orthorhombic MgCuGa [Pnma] | r2SCAN meta-GGA | Re ε<sub>r</sub> at 633 nm wavelength -13 | imaginary relative permittivity (2nk) at 633 nm 25
orthorhombic Cs<sub>2</sub>NiMnS<sub>4</sub> [Fddd] | r2SCAN+rVV10 | mean Cs Bader volume 37.1 Å3 | mean Ni Bader volume 12.1 Å3 | mean Mn Bader volume 11.0 Å3 | mean S Bader volume 32.0 Å3
tetragonal InZn [I4<sub>1</sub>/amd] | HSE06 hybrid DFT | density of states within about 0.2 eV of the Fermi energy 0.340 states/eV per atom | average Fermi velocity 15.85 10⁵ m/s
MgAl2SiN4 [I-42m] | r2SCAN shifted to the HSE06 gap | n(E ⊥ c) at 589 nm 2.03 | refractive index along the c axis at 589 nm 2.07
Bi<sub>2</sub>Se<sub>3</sub> (0001) grown on GaSb (111)A | r2SCAN+rVV10 | separation work 0.65 J m⁻² | minimum distance across the interface d<sub>min</sub> 2.43 Å | interfacial dipole shift 0.88 eV
orthorhombic Ca<sub>2</sub>HfO<sub>4</sub>(110) [Pbam] | r2SCAN meta-GGA | surface energy σ 1.3 J m⁻²
orthorhombic CdPtSn<sub>2</sub>O<sub>6</sub> [Cmmm], at 6 GPa | r2SCAN meta-GGA | min. optical phonon freq. at Γ (imag. as negative) 74.20 cm⁻¹
HfZr2S4Se2 [P-3m1] | rev-vdW-DF2 | median energy of optical transitions 2.799 eV | hole effective mass (harmonic mean over directions) 0.304 m₀
tetragonal Mg<sub>2</sub>Ga<sub>5</sub>(101) [I4/mmm], terminated by Ga over 2 Ga | r2SCAN meta-GGA | surface energy σ 0.8 J m⁻²
cubic PdGe<sub>2</sub> [Fm-3m] | r2SCAN meta-GGA | average on-site harmonic force constant for palladium 98 N/m | average on-site harmonic force constant for germanium 90 N/m
orthorhombic CuMg<sub>14</sub>ZnO<sub>16</sub> [Cmmm] | r2SCAN+U | density 4.03 g/cc
rhombohedral Ba<sub>3</sub>V<sub>2</sub>S<sub>8</sub> [R-3m], p-type carriers | HSE06+SOC | Seebeck coefficient α for a doping density of 1e+18/cm³ at 900 K 701 uV/K | Seebeck coefficient α for a doping density of 1e+19/cm³ at 900 K 503 uV/K | Seebeck coefficient α for a doping density of 1e+20/cm³ at 900 K 311 uV/K | Seebeck coefficient α for a doping density of 1e+21/cm³ at 900 K 151 uV/K